DFT results

According to DFT-r2SCAN, InRh₂Ca₂ (space group Immm) has an electric field gradient (EFG) Vzz at calcium nuclei of -2.74 ×10²¹ V/m², a calcium electric field gradient (EFG) asymmetry parameter of 0.51, a size of the Ca NMR quadrupolar coupling CQ of 2.70 MHz, a highest nuclear quadrupole resonance frequency of calcium of 0.563 MHz, an electric field gradient (EFG) Vzz at rhodium nuclei of -6.60 ×10²¹ V/m² and a rhodium electric field gradient (EFG) asymmetry parameter of 0.08.
At the DFT-r2SCAN level, Au₆Cu (space group P4/mmm) shows an electric field gradient (EFG) Vzz at copper nuclei of -0.29 ×10²¹ V/m², a copper electric field gradient (EFG) asymmetry parameter of 0.00, a size of the Cu NMR quadrupolar coupling CQ of 1.53 MHz and a highest nuclear quadrupole resonance frequency of copper of 0.764 MHz.